Task: estimate the r²SCAN+rVV10 result for a tetragonal copper dialuminide (110)/tetragonal Rb2HgO2(001) stack (remark: this method failed a lab check: work of separation).
Answer: work of interfacial separation 0.79 J/m^2

Q: What does r²SCAN+rVV10 give for an orthorhombic V2B3(010)/orthorhombic Cu3Sn(001) stack?
A: The work of interfacial separation is 3.29 J/m^2, the shortest film–substrate distance is 2.20 Å and the Φ(V2B3) − Φ(Cu3Sn) is -0.41 eV.

Q: What does r²SCAN+rVV10 give for I4/m Nb5Te4(110) on P63/mmc TiSe(10-10)?
A: The work of interfacial separation is 0.429 J/m^2, the shortest film–substrate distance is 2.78 Å and the Φ(Nb5Te4) − Φ(TiSe) is 0.0406 eV.

Task: estimate the r²SCAN+rVV10 result for palladium(111)/V-terminated vanadium aluminum carbide (0001) (remark: this method failed its lab check).
Answer: work of separation (WoS) 5.29 J/m^2, adhesion work (no more than twice the surface energy of the metal) 3.78 J/m^2 and contact angle θ 0 degrees